r2SCAN predicts that Ca6P2NS (space group P21/c) has a mean Bader charge (Ca) of 1.38 e, a mean Bader charge (P) of -2.25 e, a mean Bader charge (N) of -2.10 e and a mean Bader charge (S) of -1.68 e.
r2SCAN predicts that BaCaGaGe (space group Amm2) has a mean Bader charge (Ba) of 1.16 e, a mean Bader charge (Ca) of 1.35 e, a mean Bader charge (Ga) of -1.05 e and a mean Bader charge (Ge) of -1.45 e.
r2SCAN gives HfZn5 (space group Cmmm) a mean Bader charge (Hf) of 1.35 e and a mean Bader charge (Zn) of -0.27 e.
r2SCAN gives Na4In3GaO8 (space group R-3m) a mean Bader charge (Na) of 0.87 e, a mean Bader charge (In) of 1.88 e, a mean Bader charge (Ga) of 1.92 e and a mean Bader charge (O) of -1.38 e.
r2SCAN predicts that SmCr2B6 (space group Immm) has a mean Bader charge (Sm) of 1.56 e, a mean Bader charge (Cr) of 0.96 e and a mean Bader charge (B) of -0.58 e.
r2SCAN gives BaSr2Al2Sn2 (space group Immm) a mean Bader charge (Ba) of 1.19 e, a mean Bader charge (Sr) of 1.35 e, a mean Bader charge (Al) of 0.09 e and a mean Bader charge (Sn) of -2.04 e.
r2SCAN+rVV10 predicts that Rb2MgZr2Te6 (space group C2/m) has a mean Bader charge (Rb) of 0.79 e, a mean Bader charge (Mg) of 1.65 e, a mean Bader charge (Zr) of 1.86 e and a mean Bader charge (Te) of -1.16 e.
r2SCAN gives Pt2NbGe (space group Pmma) a mean Bader charge (Pt) of -0.78 e, a mean Bader charge (Nb) of 1.38 e and a mean Bader charge (Ge) of 0.18 e.
r2SCAN predicts that La5Ag4Ga (space group P4/mmm) has a mean Bader charge (La) of 1.29 e, a mean Bader charge (Ag) of -1.28 e and a mean Bader charge (Ga) of -1.32 e.
r2SCAN gives UPu5P6 (space group C2/m) a mean Bader charge (U) of 1.75 e, a mean Bader charge (Pu) of 1.56 e and a mean Bader charge (P) of -1.59 e.
r2SCAN gives Mg2Pt4Al3 (space group Cmce) a mean Bader charge (Mg) of 1.64 e, a mean Bader charge (Pt) of -2.36 e and a mean Bader charge (Al) of 2.05 e.
r2SCAN gives Zr2Ag2Al (space group Cmmm) a mean Bader charge (Zr) of 0.89 e, a mean Bader charge (Ag) of -0.50 e and a mean Bader charge (Al) of -0.78 e.
r2SCAN+rVV10 gives Cd3In4Cl10 (space group I4/mmm) a mean Bader charge (Cd) of 1.23 e, a mean Bader charge (In) of 0.84 e and a mean Bader charge (Cl) of -0.71 e.
r2SCAN predicts that Fe7Zn (space group Fm-3m) has a mean Bader charge (Fe) of 0.02 e and a mean Bader charge (Zn) of -0.11 e.
r2SCAN+rVV10 predicts that C8H11ClCoN3O5P (space group C2/m) has a mean Bader charge (Co) of 1.36 e, a mean Bader charge (C) of 0.22 e, a mean Bader charge (P) of 3.69 e, a mean Bader charge (O) of -1.40 e, a mean Bader charge (N) of -1.00 e and a mean Bader charge (H) of 0.35 e.
r2SCAN gives SrCa3Cu (space group P21/m) a mean Bader charge (Sr) of 0.64 e and a mean Bader charge (Cu) of -1.80 e.